DFT results

NiCuAl (No. 107)
functional: DFT-PBEsol
unit-cell volume: 70.32 Å³
number of atoms in the cell: 6
volume per atom: 11.72 Å³

cadmium selenide (No. 225)
functional: DFT (LDA)
unit-cell volume: 175.6 Å³
number of atoms in the cell: 8

RhCu3Al6 (P3m1)
functional: LAK
remark: doubtful: the cell isn't fully relaxed
unit-cell volume: 151.6 Å³
number of formula units Z: 1

Ru<sub>4</sub>CuAl<sub>5</sub> (No. 187)
functional: r²SCAN+SOC
unit-cell volume (Z = 1): 138.2 Å³

FLiBe (No. 227)
functional: r²SCAN+rVV10
unit-cell volume: 454.7 Å³
number of atoms in the cell: 56

Ag<sub>2</sub>Au<sub>3</sub>In (No. 5)
functional: DFT-r2SCAN
unit-cell volume (Z = 2): 216.8 Å³

K2AgLaCl6 (Fm-3m)
functional: WC
unit-cell volume: 1252 Å³
number of formula units Z: 4

SbOF (P21)
functional: SevenNet-l3i5+D3(BJ) (machine-learned potential)
unit-cell volume (6 atoms): 99.19 Å³

Pd<sub>2</sub>Al<sub>2</sub>Ge (No. 164)
functional: DFT-r2SCAN
unit-cell volume (10 atoms): 162.7 Å³

MgHgZnS3 (P3m1)
functional: DFT (LDA)
unit-cell volume (6 atoms): 129.4 Å³

Sr<sub>2</sub>Ag<sub>2</sub>Zn (No. 12)
functional: DFT-r2SCAN
unit-cell volume (20 atoms): 550.2 Å³

PrAlH6 (R-3m)
functional: DFT-r2SCAN
unit-cell volume (hexagonal axes): 226.3 Å³
number of atoms in the cell: 24
volume per atom: 9.430 Å³

SnCd<sub>2</sub>F<sub>6</sub> (No. 63)
functional: DFT-PBE
unit-cell volume (Z = 4): 531.3 Å³

AgAu3Al4O8 (R-3m)
functional: r²SCAN+D4
unit-cell volume (hexagonal axes): 528.3 Å³
number of formula units Z: 3

Hf2FeCoAl8 (I4/mmm)
functional: DFT-r2SCAN
unit-cell volume (24 atoms): 363.0 Å³
volume per atom: 15.13 Å³

CrB-type zirconium monosilicide
functional: DFT-r2SCAN
unit-cell volume (8 atoms): 141.0 Å³

Ga<sub>5</sub>AlAs<sub>4</sub>Sb<sub>2</sub> (No. 156)
functional: CAM-B3LYP
unit-cell volume: 296.9 Å³
number of atoms in the cell: 12
volume per atom: 24.74 Å³

LiCuO (No. 139)
functional: PET-OMAD-S (machine-learned potential)
unit-cell volume (24 atoms): 267.4 Å³

Li<sub>3</sub>TbDy<sub>2</sub>S<sub>6</sub> (No. 12)
functional: DFT-r2SCAN
unit-cell volume (24 atoms): 490.3 Å³

Y<sub>6</sub>Bi<sub>2</sub>TeSe<sub>3</sub> (No. 12)
functional: r²SCAN+rVV10
unit-cell volume: 645.1 Å³
number of atoms in the cell: 24
volume per atom: 26.88 Å³

lithium chromium pyrophosphate (No. 4)
functional: r²SCAN+U
unit-cell volume: 251.9 Å³
number of atoms in the cell: 22
volume per atom: 11.45 Å³

Al16Sn7VO32 (Cm)
functional: DFT-r2SCAN
unit-cell volume (112 atoms): 1549 Å³
volume per atom: 13.83 Å³

rock-salt hafnium nitride (No. 225)
functional: DFT (LDA)
unit-cell volume: 88.88 Å³
number of atoms in the cell: 8

InSe (I4/mcm)
functional: vdW-DF-C09
unit-cell volume: 436.5 Å³
number of formula units Z: 8
volume per atom: 27.28 Å³

Y4UPd15 (P4/mmm)
functional: DFT-r2SCAN
unit-cell volume (20 atoms): 344.8 Å³
volume per atom: 17.24 Å³

In<sub>2</sub>AlAsSe<sub>3</sub> (No. 1)
functional: r²SCAN+rVV10
unit-cell volume: 187.7 Å³
number of atoms in the cell: 7
volume per atom: 26.81 Å³

RbInMo2O8 (P-3m1)
functional: DFT-r2SCAN
unit-cell volume (12 atoms): 225.4 Å³

Zr<sub>2</sub>Ti<sub>5</sub>C<sub>3</sub>N<sub>4</sub> (No. 160)
functional: DFT-r2SCAN
unit-cell volume (hexagonal axes, 42 atoms): 445.1 Å³

anatase hafnium oxide (No. 141)
functional: MACE-MPA-0 (machine-learned potential)
unit-cell volume (12 atoms): 171.0 Å³
volume per atom: 14.25 Å³

Ni<sub>3</sub>Fe<sub>4</sub> (No. 12)
functional: DFT-PBEsol
unit-cell volume: 154.6 Å³
number of formula units Z: 2

FePd<sub>2</sub>Au (No. 123)
functional: EAM (force field)
unit-cell volume: 58.05 Å³
number of formula units Z: 1

NiIr<sub>7</sub>Si<sub>8</sub> (No. 6)
functional: DFT-r2SCAN
unit-cell volume (Z = 1): 223.4 Å³